Simulation summary

1. Ba2MgAs2 [Cmc21], interstitial Ba: r²SCAN+rVV10 with HSE06 band edges (remark: further charges may be stable) (+2/+1) double donor level above the valence band 1.25 eV, (+2/+1) double donor level below the conduction band 0.21 eV
2. Zr8C3N3S2 [P-3m1, No. 164]: DFT (r2SCAN) interband imaginary permittivity ε″ at 0.5 eV 66, interband imaginary permittivity ε″ at 0.75 eV 42, interband imaginary permittivity ε″ at 1 eV 43, interband imaginary permittivity ε″ at 1.25 eV 37, interband imaginary permittivity ε″ at 1.5 eV 27, interband imaginary permittivity ε″ at 2 eV 16
3. Sc2HfCu [P4/mmm, No. 123]: PET-OMat-S (machine-learned potential) heat of formation -0.11 eV atom⁻¹
4. ScHSSe [Cmc2_1, No. 36], +2% biaxial strain in the (010) plane: r²SCAN+D3(BJ) strong-absorption onset (α = 10 μm⁻¹) 2.517 eV, optical reflectivity at a wavelength of 589 nm 23.30 %, 589 nm refractive index 2.858, extinction coefficient at 589 nm 0.144, 193 nm refractive index 1.656, extinction coefficient at 193 nm 1.038
5. AuAlSe2 [I-42d, No. 122]: r²SCAN+rVV10 cell volume per atom 23.9 Å^3/atom
6. CuPt2S4 [P2/m, No. 10], fluorine incorporated on the sulfur sublattice, site 2m at 0.25 0 0.76, in the growth that favours it most: r²SCAN with HSE06 band edges formation energy E_f of the defect with charge +1 for a Fermi level at the top of the valence band 0.57 eV, formation energy E_f of the defect with charge 0 for a Fermi level at the top of the valence band 1.47 eV
7. Cs5LiBi2 [P6_3/mmc, No. 194]: r²SCAN+rVV10 magnitude of CQ(Bi) 5.08 MHz, highest NQR transition frequency for Bi 0.847 MHz
8. La3Ru [Pnma, No. 62]: r²SCAN+DMFT at 600 K with a fixed double counting smaller of the magnetic-ion shares of the valence and conduction band edge states in DMFT, taken as 0 when no gap exists or a wide band sets it 0.00 %
9. Y5Pt2As [I4/mcm, No. 140]: DFT (r2SCAN) cell volume per atom 24.5 Å^3/atom
10. C30H36Br2N2O4 [P-1, No. 2]: hybrid DFT (HSE06) computed E_gap 2.57 eV
11. GdSnGe [Cmcm]: DFT (r2SCAN) C_abs/V of a small sphere in water (400–700 nm) 16 μm²/μm³, C_abs/V of a small sphere in water (700–1350 nm) 5.9 μm²/μm³
12. yellow-phase RbPbI3: r²SCAN+rVV10 cell volume per atom 42.3 Å^3/atom
13. InGaPSb [P2_1/m, No. 11]: hybrid DFT (HSE06) lowest Γ-point phonon frequency excluding acoustic modes (imaginary reported as negative) 22.64 cm-1
14. LaRh2IrAl4 [R-3m, No. 166]: DFT (r2SCAN) La 5d partial density of states at the Fermi level per eV per La atom 0.75, La 4f partial density of states at the Fermi level per eV per La atom 0.070, Rh 4d partial density of states at the Fermi level per eV per Rh atom 0.32, Ir 5d partial density of states at the Fermi level per eV per Ir atom 0.19, Al 3p partial density of states at the Fermi level per eV per Al atom 0.22
15. Ti3Fe2N2 [I4/mmm, No. 139]: DFT (r2SCAN) cell volume per atom 10.9 Å^3/atom
16. LaSiF7 [P2_1/m, No. 11]: DFT (r2SCAN) me* along b 19 mₑ
17. Mg2Cd2TeSe3 [C2, No. 5]: r²SCAN and r²SCAN+rVV10 refractive index for light polarized at θ = 63° from z and φ = 180° from x 2.325, refractive index for polarisation parallel to the b-axis 2.326, refractive index for light polarized at θ = 27° from z and φ = 0° from x 2.329
18. 2H-VTe2 [P6_3/mmc, No. 194]: r²SCAN+rVV10 interband imaginary permittivity ε″ at 0.5 eV 1.2, interband imaginary permittivity ε″ at 0.75 eV 15, interband imaginary permittivity ε″ at 1 eV 17, interband imaginary permittivity ε″ at 1.25 eV 12, interband imaginary permittivity ε″ at 1.5 eV 14, interband imaginary permittivity ε″ at 2 eV 12
19. Ca4RhGe [C2/c, No. 15]: DFT (r2SCAN) principal component of the electric field gradient at the rhodium site -11.2 ×10²¹ V/m², rhodium electric field gradient (EFG) asymmetry parameter 0.62, principal component of the electric field gradient at the germanium site 8.41 ×10²¹ V/m², germanium electric field gradient (EFG) asymmetry parameter 0.16, magnitude of CQ(Ge) 39.9 MHz, highest NQR transition frequency for Ge 6.63 MHz
20. C5H8FNO2 [P2_12_12_1, No. 19]: r²SCAN+rVV10 ratio of bulk to shear moduli (K/G) 2.23, speed of sound (longitudinal) 4.82 km s⁻¹, vt 2.55 km s⁻¹, average speed of sound 2.85 km s⁻¹, Debye characteristic temperature 426 K, amorphous limit of the lattice thermal conductivity 1.4 W/(m·K)
21. Fm-3m Pt(111) on Fd-3m Bi2Ru2O7(111): r²SCAN+rVV10 work of separation 2.02 J m⁻², shortest interatomic distance across the interface 2.12 Å, Φ(Pt) − Φ(Bi2Ru2O7) 2.17 eV
22. Ag2Sc2ZrS6 [P-31m, No. 162], at 300 K: DFT (r2SCAN) wavenumber below which vibrational modes carry 50% of the heat current 139 cm-1, wavenumber below which vibrational modes carry 90% of the heat current 291 cm-1
23. Zr2MoC [P-6m2]: DFT (r2SCAN) heat of formation -0.26 eV atom⁻¹
24. Ba2OsBiO6 [R-3, No. 148]: HISS (remark: not the ground state) conduction-band effective mass 0.62 mₑ
25. LaScMgPt2 [I-4m2, No. 119]: DFT (r2SCAN) N(EF) with SOC 0.68 per eV per atom, binding energy per atom relative to free atoms (SOC included) 5.01 eV atom⁻¹
26. PdSn3O8 [Cmmm, No. 65], temperature: 300: Boltzmann equation in PET-MAD, on a structure that the potential relaxed and DFT didn't coherence (tunnelling) conductivity normalised to total κL at 300 K (BTE, MLIP force constants) 0.98 %, four-phonon scattering rate normalized to the total rate for heat-carrying phonons at 300 K (BTE with MLP force constants) 7.3 %, phonon MFP at 50% of cumulative κL at 300 K from the Boltzmann transport equation with an MLIP 65.4 nm, a-axis lattice thermal conductivity at 300 K (BTE, machine-learned potential) 25.95 W/(m·K), κ_lat along the b axis at 300 K from the phonon Boltzmann equation with a machine-learned potential 24.45 W/(m·K), lattice contribution to the c-axis thermal conductivity at 300 K from Boltzmann transport theory with a machine learning potential (MLP) 42.55 W/(m·K)
27. In3Ga12Sn [P4/mmm, No. 123]: DFT (r2SCAN) principal component of the electric field gradient at the tin site 9.46 ×10²¹ V/m², tin electric field gradient (EFG) asymmetry parameter 0.00
28. scacchite (MnCl2): r²SCAN+U+rVV10 rate of change of the band gap with pressure -67.0 meV/GPa, computed band gap volume deformation potential 1.41 eV, computed hydrostatic deformation potential of the lowest direct gap (dE/d ln V) 1.32 eV, d ln μ/d ln V of the magnetic moment μ 0.01, incompressibility K 21.1 GPa; vs experiment: bulk modulus = 17.8 GPa
29. V5Cr2B12 [Immm, No. 71]: DFT (r2SCAN) mass per unit volume 5.40 g/cm³, formation energy ΔEcp relative to the most competing phases 1 meV atom⁻¹, crystal binding energy relative to isolated atoms 6.19 eV atom⁻¹, N(EF) 0.37 per eV per atom
30. LaIr6Si4 [P-6m2]: DFT (r2SCAN) elastic modulus c11 416 GPa, elastic modulus c12 159 GPa, elastic modulus c13 180 GPa, elastic modulus c33 386 GPa, elastic modulus c44 109 GPa
31. ScSbTe3 [Pnma, No. 62]: r²SCAN+rVV10 DOS effective mass md* of the conduction band 1.1 mₑ, 300 K effective density of conduction-band states NC 3e+19 cm^-3, energy distance from the lowest conduction band to the next 0.00 eV, effective hole mass 0.78 mₑ, valence-band density-of-states effective mass 1.2 mₑ, valence band effective density of states Nv at 300 K 3.3e+19 cm^-3
32. WRh7 [Fm-3m, No. 225]: GFN1-xTB (tight binding) polycrystalline shear modulus in the Voigt-Reuss-Hill approximation 102.2 GPa, isotropic Young's modulus in the Voigt–Reuss–Hill (VRH) scheme 264.3 GPa, c11 328.1 GPa, c12 156.1 GPa, c44 114.6 GPa, Poisson's ratio (Hill) 0.294